Calculated properties

r²SCAN predicts that Pb3Ti2O7 (I4/mmm) has a density of states effective mass for electrons of 2.5 m0, a CB effective density of states at room temperature of 1e+20 per cm³, an energy difference between the first and second conduction bands of 0.00 eV, a valence-band hole effective mass of 0.56 m0, a hole DOS effective mass of 1.6 m0 and a valence band effective density of states N_v at room temperature of 5e+19 per cm³.

r²SCAN+rVV10 predicts that C18H14N4O2S (P-1) has a C 2p PDOS per atom integrated over occupied states of 2.7, an occupied C 2p band centre relative to the VBM of -5.40 eV, a H 1s PDOS per atom integrated over occupied states of 0.7, an occupied H 1s band centre relative to the VBM of -6.19 eV, an O 2p PDOS per atom integrated over occupied states of 4.4 and an occupied O 2p band centre relative to the VBM of -4.39 eV.

r²SCAN predicts that Mg2NiGa6 (C2/m) has a real relative permittivity (n² − k²) at 633 nm of -17 and an ε_2 at 633 nm of 31.

r²SCAN predicts that BeHg2ZnS4 (P3m1) has a calculated density of 5.911 g cm⁻³, an avg. NN distance r_NN of 2.310 Å, a unit cell dimension a of 3.856 Å, a cell length c of 13.18 Å and a mean Be-site bond distance (CN = 4) of 2.252 Å.

r²SCAN+rVV10 predicts that an amorphous solid of 66.8% SiO2, 33.2% Li2O by moles (remark: a learned potential made the glass) has a vibrational specific heat (harmonic, T = 100 K) of 0.333 J/(g K), a vibrational specific heat (harmonic, T = 150 K) of 0.540 J/(g K), a vibrational specific heat (harmonic, T = 200 K) of 0.711 J/(g K), a vibrational specific heat (harmonic, T = 250 K) of 0.848 J/(g K), a vibrational specific heat (harmonic, T = 300 K) of 0.958 J/(g K) and a vibrational specific heat (harmonic, T = 400 K) of 1.12 J/(g K).

r²SCAN gives IrO2 (Pa-3) a ν_H of 0.293, a longitudinal sound speed in the polycrystalline material of 6.468 km/s, a polycrystalline transverse sound velocity of 3.501 km/s and a Debye temperature (elastic) of 545.7 K.

PBEsol gives mu-Ta7Fe6 a magnetization M of 0.50 μB per atom.

HSE06 with spin–orbit coupling gives K2AuBi (Cmcm) an intrinsic carrier concentration n_i at T = 900 K of 5.8e+16 per cm³.

r²SCAN+rVV10 predicts that C7H13ClN2O (P-1) has a hull distance of 234 meV per atom, an atomization energy per atom of 4.28 eV/atom and a calculated density of 1.38 g cm⁻³.

r²SCAN gives Ti3WN6 (Cm) a calculated density of 5.28 g cm⁻³, an atomization energy per atom of 6.34 eV/atom and a N(E_F) of 0.24 per eV per atom.

r²SCAN with HSE06 band edges predicts that F on O's site in SiO2 (I-42d) (in the growth that favours it most) (remark: further charges may be stable) has a formation energy (charge +1, Fermi level at VBM) of -2.76 eV, a formation energy (charge 0, Fermi level at VBM) of 2.44 eV and a formation energy (charge -1, Fermi level at VBM) of 7.63 eV.

r²SCAN+rVV10 predicts that La12Co5Rh (C2/m) has a magnetization M of 0.05 μB per atom.

r²SCAN predicts that ZrVSi (P4/nmm) has a real relative permittivity (n² − k²) at 633 nm of 1.1 and an ε_2 at 633 nm of 24.

r²SCAN gives URh2Ge2 (I4/mmm) a L* of 76, an a* of 5, a CIELAB yellow-blue coordinate b* of 5 and a C* (CIELAB color) of 7.

r²SCAN gives TiPd5P (P4/mmm) a principal EFG component V_zz at the Ti site of 1.42 ×10²¹ V/m², a η_Q(Ti) of 0.00, an absolute value of the nuclear quadrupole coupling constant of titanium of 8.48 MHz, a max. NQR freq. (Ti) of 1.82 MHz, a principal EFG component V_zz at the P site of 2.51 ×10²¹ V/m² and a η_Q(P) of 0.00.

r²SCAN+rVV10 predicts that InTe2Se (P21/m) has an unscreened Drude ħω_p of 6.32 eV, a minimum unscreened ħω_p over polarizations of 0.30 eV, a position of the lowest plasmon resonance of 15.84 eV, a localized surface plasmon resonance quality factor −ε_1/ε_2 at 633 nm of 0.46, a solar absorptivity of the opaque material of 31 % and a luminous transmittance of a 10 nm thick film of 30 %.

r²SCAN gives ordered YTe0.25Se0.25S0.5 (P2/m) a mean atomic volume of 23.9 Å³/atom.

r²SCAN+rVV10 predicts that ordered Cd0.5Zn0.5Te0.5Se0.5 (P3m1) has a principal EFG component V_zz at the Cd site of -1.97 ×10²¹ V/m², a η_Q(Cd) of 0.00, a principal EFG component V_zz at the Zn site of -0.37 ×10²¹ V/m², a η_Q(Zn) of 0.00, an absolute value of the nuclear quadrupole coupling constant of zinc of 1.08 MHz and a max. NQR freq. (Zn) of 0.325 MHz.

HSE06 gives SmCuSn (P63/mmc) (remark: 4f levels left out) a calculated band gap of 0.00 eV.

r²SCAN gives KCrSe2 (R-3m) a width of the fully spin-polarized energy window below the VBM of 0.12 eV and an energy of the other spin channel's band edge above the conduction band minimum of 0.73 eV.

evGW0@r²SCAN predicts that K2ScInO4 (P2/m) (constrained to the K2TlInO4 lattice) has a calculated E_g (direct) of 4.662 eV.

r²SCAN gives Lu2ZrO5 (P21/c) a formation energy with respect to competing phases of 26 meV per atom and an atomization energy per atom of 7.37 eV/atom.

r²SCAN predicts that CuZrNS (R-3m) has a bulk modulus of 147 GPa.

r²SCAN predicts that Fe2Pd6B (Fm-3m) has a Fermi-level DOS projected onto Fe 3d orbitals (per eV per Fe atom) of 0.72, a Fermi-level DOS projected onto Pd 4d orbitals (per eV per Pd atom) of 0.097 and a Fermi-level DOS projected onto B 2p orbitals (per eV per B atom) of 0.12.

EAM (force field) predicts that TiCu5 (Cmmm) (constrained to the TiPt5 lattice) has a lowest optical phonon frequency at Γ (imaginary shown as negative) of 93.99 cm^-1.

r²SCAN gives ordered CaNiSi0.75Ge0.25 (R3) (+4.5% (0001) biaxial strain) an out-of-plane strain ε_⊥ for the (0001) orientation of -3.820 %.

PBEsol predicts that CsAgOsO4 (I-4) has a lowest optical phonon frequency at Γ (imaginary shown as negative) of 48.71 cm^-1.

HSE06 predicts that ZnCrP2O7 (P21/c) has a calculated min. direct gap of 3.86 eV.

r²SCAN+U gives Cu2FeF9 (P-3m1) a principal EFG component V_zz at the Cu site of 0.013 ×10²¹ V/m², a η_Q(Cu) of 0.00, an absolute value of the nuclear quadrupole coupling constant of copper of 0.070 MHz, a max. NQR freq. (Cu) of 0.035 MHz, a principal EFG component V_zz at the Fe site of -0.098 ×10²¹ V/m² and a η_Q(Fe) of 0.00.

r²SCAN with HSE06 band edges gives a fluorine-on-oxygen substitution in Sr2ScSbO6 (P21/c) (lattice site 4e (0.2, 0.01, 0.26), growth environment where the defect forms most readily) a formation energy (charge +1, Fermi level at VBM) of -2.12 eV, a formation energy (charge 0, Fermi level at VBM) of 2.39 eV and a formation energy (charge -1, Fermi level at VBM) of 6.34 eV.

r²SCAN with spin–orbit coupling predicts that hole carriers in K3MnCrO8 (R3m) (remark: The undoped crystal's own electrons and holes change the coefficient by 10 μV/K or more up to 10¹⁹ per cm³ at 900 K, and the second set's often at heavier doping and lower temperature too. Those values hang on the gap, and on giving electrons and holes the same relaxation time. r2SCAN usually makes a gap too narrow. HSE06 gives these bands a gap of 2.05 eV) has a Seebeck coefficient at 600 K and a carrier concentration of 1e+18 cm⁻³ of 787 μV K⁻¹, a Seebeck coefficient at 600 K and a carrier concentration of 1e+19 cm⁻³ of 593 μV K⁻¹, a Seebeck coefficient at 600 K and a carrier concentration of 1e+20 cm⁻³ of 396 μV K⁻¹ and a Seebeck coefficient at 600 K and a carrier concentration of 1e+21 cm⁻³ of 211 μV K⁻¹.

r²SCAN gives a (100)-oriented WPt surface (P4/mmm) a surface energy γ of 2.69 J/m2.